First-principles data

GGA-PBEsol run on Hg6SSe5 (P3m1, #156) finished: volume of the unit cell (12 atoms) = 339.2 Å³
LDA run on Na2Zn2CS (P4mm, #99) finished: volume of the unit cell (6 atoms) = 92.53 Å³
r²SCAN run on Pd15AgSn4 (P4/mmm) finished: volume of the unit cell (Z = 1) = 318.4 Å³
EAM (force field) run on TiAl2 (P-3m1, #164) finished: volume of the unit cell = 51.84 Å³, number of formula units Z = 1
HSE run on Mg2Cd5Te7 (R3m, #160) finished: volume of the unit cell (hexagonal axes, 42 atoms) = 1465 Å³, volume per atom = 34.88 Å³
GGA-PBEsol run on MgPb4Te2S2Se (C2/m, #12) finished: volume of the unit cell (20 atoms) = 551.6 Å³
r²SCAN run on Y5Rh6In (Immm, #71) finished: volume of the unit cell = 462.2 Å³, number of formula units Z = 2
r²SCAN run on Sc4SiTe3 (P2/c, #13) finished: volume of the unit cell (16 atoms) = 391.2 Å³, volume per atom = 24.45 Å³
GGA-PBEsol run on NiCu2 (C2/m, #12) finished: volume of the unit cell (12 atoms) = 130.9 Å³
BLYP run on chalcopyrite AgGaS2 (I-42d) finished: volume of the unit cell = 377.4 Å³, number of atoms in the cell = 16
HSE run on Li7TaO6 (R3, #146) finished: volume of the unit cell (hexagonal axes) = 383.5 Å³, number of atoms in the cell = 42
r²SCAN+rVV10 run on Li2Mn3I8 (R-3m, #166) finished: volume of the unit cell (hexagonal axes, 39 atoms) = 1228 Å³, volume per atom = 31.49 Å³
GGA-PBEsol run on zinc-blende BeTe finished: volume of the unit cell = 176.3 Å³, number of atoms in the cell = 8
r²SCAN+rVV10 run on Ba4Ag3Zn (Pmm2, #25) finished: volume of the unit cell = 282.2 Å³, number of formula units Z = 1, volume per atom = 35.27 Å³
r²SCAN run on Nb3SbC (Cmcm) finished: volume of the unit cell (Z = 4) = 328.1 Å³
r²SCAN run on RbKAgP (P21/m) finished: volume of the unit cell = 237.4 Å³, number of formula units Z = 2